{"formula": "ordered Sc4.5In1.5N", "sg": "P-3m1, no. 164", "xc": "r²SCAN", "net magnetization [μB per atom]": 0.18}
{"formula": "Fe4 Hf1 Si3", "sg": "P4/mmm, no. 123", "xc": "optB88-vdW", "lowest Γ-point phonon frequency excluding acoustic modes (imaginary reported as negative) [cm^-1]": 152.6}
{"formula": "calcium metavanadate (CaV2O6)", "sg": "Pmn2_1, no. 31", "xc": "r²SCAN", "electron effective mass m* [mₑ]": 2.00}
{"formula": "Ge1 O6 Pd2", "sg": "C2/m, no. 12", "case": "ultrathin sheet, 3-layer", "xc": "r2SCAN+D3(BJ)-ATM", "electron effective mass m* [mₑ]": 1.04}